First-principles data

compound & space group & system & theory & result \\
\hline
rhombohedral LuRhH$_6$ & #166 & - & r²SCAN & electron band mass 0.50 m₀ \\
4H-SiC & - & Mn interstitial defect & HSE06 & (+/2+) CTL above the VBM 0.87 eV; (+/2+) CTL below the CBM 2.28 eV; (0/+) CTL above the VBM 2.58 eV; (0/+) CTL below the CBM 0.56 eV; (−/0) CTL above the VBM 2.76 eV; (−/0) CTL below the CBM 0.38 eV \\